Simulation summary

[r2SCAN] low quartz (silica), complex formed by Si-site C and Si-site Mg (CSi–MgSi) (remark: C_Si–Mg_Si can rearrange into a lower defect; the host may rearrange around Mg_Si(0)): pairing energy (energy cost of separating the pair) for C_Si× + Mg_Si× → (C_Si-Mg_Si)× = 1.37 eV
[HSE06] beta-silicon nitride [P6₃/m], complex formed by N-site C and Si-site Ti (CN–TiSi): pairing energy (energy cost of separating the pair) for C_N• + Ti_Si× → (C_N-Ti_Si)• = -0.26 eV, pairing energy (energy cost of separating the pair) for C_N× + Ti_Si× → (C_N-Ti_Si)× = -0.39 eV, pairing energy (energy cost of separating the pair) for C_N′ + Ti_Si× → (C_N-Ti_Si)′ = 0.05 eV, pairing energy (energy cost of separating the pair) for C_N′ + Ti_Si′ → (C_N-Ti_Si)′′ = -1.17 eV
[HSE06] HfZrO4 [Pc], Sr on Hf's site next to interstitial H, an ordered alloy (remark: the host may rearrange around Sr_Hf–H_i(+2); the host may rearrange around Sr_Hf(+1)): pairing energy (energy cost of separating the pair) for Sr_Hf• + Hᵢ• → (Sr_Hf-Hᵢ)•• = 0.21 eV
[HSE06] cubic magnesium oxide [Fm3̄m], complex formed by Mg-site B and Mg-site B (BMg–BMg) (remark: some electrons of B_Mg(-2) may be the host's own): pairing energy (energy cost of separating the pair) for Fermi level at the conduction band minimum = 4.21 eV
[PBE0] wurtzite zinc oxide [P6₃mc], complex formed by Zn-site In and Zn-site Mg (InZn–MgZn): pairing energy (energy cost of separating the pair) for In_Zn• + Mg_Zn× → (In_Zn-Mg_Zn)• = 0.00 eV
[HSE06] wurtzite gallium nitride, complex formed by Ga-site Mn and a missing Ga atom (MnGa–VGa): pairing energy (energy cost of separating the pair) for Mn_Ga• + V_Ga• → (Mn_Ga-V_Ga)•• = 0.74 eV, pairing energy (energy cost of separating the pair) for Mn_Ga• + V_Ga× → (Mn_Ga-V_Ga)• = 0.94 eV, pairing energy (energy cost of separating the pair) for Mn_Ga× + V_Ga× → (Mn_Ga-V_Ga)× = 0.81 eV, pairing energy (energy cost of separating the pair) for Mn_Ga× + V_Ga′ → (Mn_Ga-V_Ga)′ = 0.81 eV, pairing energy (energy cost of separating the pair) for Mn_Ga′ + V_Ga′ → (Mn_Ga-V_Ga)′′ = 0.59 eV, pairing energy (energy cost of separating the pair) for Mn_Ga′ + V_Ga′′ → (Mn_Ga-V_Ga)′′′ = 0.10 eV
[HSE06] orthorhombic disilicon dinitride oxide [Cmc2₁], complex formed by a N-on-O antisite and an O-on-N antisite (NO–ON) (remark: some electrons of O_N(-3) may be the host's own): pairing energy (energy cost of separating the pair) for Fermi level at the conduction band minimum = -0.70 eV
[HSE06] cubic carbon [Fd3̄m], complex formed by substitutional B and the vacancy (BC–VC) (remark: B_C–v_C(-3) may not be converged): pairing energy (energy cost of separating the pair) for B_C′ + V_C′′ → (B_C-V_C)′′′ = -1.00 eV
[HSE06] monoclinic zirconia [P2₁/c], complex formed by a missing O atom and a H interstitial defect (V_O–Hᵢ): pairing energy (energy cost of separating the pair) for Fermi level at the host's own trapped hole's level = -0.18 eV, pairing energy (energy cost of separating the pair) for Fermi level at the conduction band minimum = 0.67 eV
[HSE06] silicon-I, complex formed by substitutional C and substitutional Sn (CSi–SnSi): pairing energy (energy cost of separating the pair) for Fermi level at the valence band maximum = 0.32 eV, pairing energy (energy cost of separating the pair) for Fermi level in the middle of the gap = 0.32 eV, pairing energy (energy cost of separating the pair) for Fermi level at the conduction band minimum = 0.32 eV, pairing energy (energy cost of separating the pair) for neutral pair from neutral constituents = 0.32 eV
[r2SCAN] tungstenite (tungsten disulfide) [P6₃/mmc], complex formed by W-site Re and a missing W atom (ReW–VW) (remark: Re_W–v_W(-3) may not be converged; the donor level of Re_W is probably too deep; v_W(-3) may not be converged): pairing energy (energy cost of separating the pair) for Re_W× + V_W′′′ → (Re_W-V_W)′′′ = 1.26 eV
[HSE06] zinc-blende cadmium telluride [F4̄3m], complex formed by Cd-site Ag and Te-site As (AgCd–AsTe) (remark: the host may rearrange around As_Te(+1)): pairing energy (energy cost of separating the pair) for Ag_Cd× + As_Te• + h⁺ → (Ag_Cd-As_Te)•• = 0.89 eV
[r2SCAN] 2H-MoS2 [P63/mmc], Cl on S's site next to Ta on Mo's site: pairing energy (energy cost of separating the pair) for Cl_S• + Ta_Mo′ → (Cl_S-Ta_Mo)× = 0.64 eV, pairing energy (energy cost of separating the pair) for Cl_S× + Ta_Mo′ → (Cl_S-Ta_Mo)′ = 0.22 eV
[HSE06] bixbyite indium oxide [Ia3̄], complex formed by In-site Hf and In-site Mo (HfIn–MoIn): pairing energy (energy cost of separating the pair) for Fermi level at the conduction band minimum = -0.30 eV, pairing energy (energy cost of separating the pair) for neutral pair from neutral constituents = -0.30 eV
[HSE06] 4H-silicon carbide, complex formed by Si-site Mg and C-site P (MgSi–PC): pairing energy (energy cost of separating the pair) for Mg_Si• + P_C• → (Mg_Si-P_C)•• = 0.28 eV, pairing energy (energy cost of separating the pair) for Mg_Si× + P_C• → (Mg_Si-P_C)• = 0.53 eV, pairing energy (energy cost of separating the pair) for Mg_Si′ + P_C• → (Mg_Si-P_C)× = 0.78 eV, pairing energy (energy cost of separating the pair) for Mg_Si′′ + P_C• → (Mg_Si-P_C)′ = 1.07 eV
[HSE06] monoclinic IGZO [P2/m], complex formed by a missing Ga atom and a missing O atom (VGa–VO), an ordered alloy (remark: the host may rearrange around v_Ga–v_O(+2); a lower state of v_Ga–v_O(+2) may be missing; the host may rearrange around v_Ga(0); v_Ga can rearrange into a lower defect): pairing energy (energy cost of separating the pair) for V_Ga× + V_O•• → (V_Ga-V_O)•• = 1.34 eV
[PBE0] β-gallium oxide [C2/m], complex formed by Ga-site Mg and O-site S (MgGa–SO): pairing energy (energy cost of separating the pair) for Mg_Ga′ + S_O•• → (Mg_Ga-S_O)• = 0.89 eV, pairing energy (energy cost of separating the pair) for Mg_Ga′ + S_O× → (Mg_Ga-S_O)′ = -0.09 eV
[r2SCAN] cubic scandium oxide, complex formed by Sc-site Mg and Sc-site Mg (MgSc–MgSc): pairing energy (energy cost of separating the pair) for Mg_Sc′ + Mg_Sc′ → (Mg_Sc-Mg_Sc)′′ = -0.35 eV
[HSE06] zinc-blende gallium phosphide, complex formed by Ga-site Zn and a H interstitial defect (Zn_Ga–Hᵢ): pairing energy (energy cost of separating the pair) for Zn_Ga′ + Hᵢ• → (Zn_Ga-Hᵢ)× = 0.92 eV, pairing energy (energy cost of separating the pair) for Zn_Ga′ + Hᵢ′ → (Zn_Ga-Hᵢ)′′ = -0.41 eV
[HSE06] wurtzite aluminum nitride, complex formed by N-site C and Al-site Ga (CN–GaAl) (remark: C_N–Ga_Al(+5) may not be converged; C_N(+5) may not be converged): pairing energy (energy cost of separating the pair) for C_N••••• + Ga_Al× → (C_N-Ga_Al)••••• = 0.94 eV
[HSE06] α-tin monoxide [P4/nmm], complex formed by a missing O atom and a missing Sn atom (VO–VSn): pairing energy (energy cost of separating the pair) for Fermi level at the valence band maximum = 1.40 eV, pairing energy (energy cost of separating the pair) for Fermi level in the middle of the gap = 1.34 eV, pairing energy (energy cost of separating the pair) for neutral pair from neutral constituents = 1.95 eV
[HSE06] sapphire (alumina), complex formed by Al-site La and Al-site Y (LaAl–YAl) (remark: some electrons of La_Al–Y_Al(-2) may be the host's own): pairing energy (energy cost of separating the pair) for Fermi level at the conduction band minimum = 0.43 eV